Crystal & Space group & Case & Method & Remark & Result \\
\hline
ScHfRu$_2$ intermetallic & Fm$\bar{3}$m & - & r²SCAN & - & C$_{11}$ 349 GPa; C$_{12}$ 102 GPa; C$_{44}$ 70.3 GPa \\
Zr$_4$C$_2$BiS & P$\bar{6}$m2 & - & r²SCAN & - & bismuth 6p occupation number per atom 3.4; occupied Bi 6p band centre relative to E$_F$ -3.57 eV; sulfur 3p occupation number per atom 4.6; occupied S 3p band centre relative to E$_F$ -5.19 eV \\
FeCo2Pt5Ni2 & P2/m & (110) surface, 6.9 Å film & HSE06 & - & calculated band gap 0.00 eV \\
hafnium titanium oxide Hf$_2$TiO$_6$ & P4$_2$/mnm & - & r²SCAN & - & Hf RMS displacement per axis at 0 K 0.029 Å; Ti RMS displacement per axis at 0 K 0.040 Å; O RMS displacement per axis at 0 K 0.054 Å \\
SrNi$_2$In intermetallic & Pmma & - & r²SCAN & metallic, and in good metals electrons carry most of the heat & B/G ratio 1.83; speed of longitudinal sound waves 3.87 km/s; transverse elastic wave velocity v$_t$ 2.17 km/s; mean sound velocity v$_m$ 2.42 km/s; Debye temperature (Θ$_D$) 266 K; minimum lattice thermal conductivity 0.62 W m-1 K-1 \\
lutetium(III) fluoride (LuF$_3$) & Pm$\bar{3}$m & neutral Lu$_\text{i}$ center, 32-atom supercell & N12 & - & total spin moment m$_s$ of the cell 1 μ_B \\
CaZn$_2$Ga intermetallic & R$\bar{3}$m & - & HSE06 & - & N(E) within ~0.2 eV of E$_F$ 0.371 states/eV per atom; VRH shear modulus G 23.79 GPa; Hill Young's modulus E$_H$ 60.62 GPa; C$_{11}$ 110.5 GPa; C$_{12}$ 30.74 GPa; C$_{13}$ 22.55 GPa \\
USeBr & P$\bar{1}$ & - & r2SCAN+rVV10 & - & effective mass of electrons 1.80 m_0 \\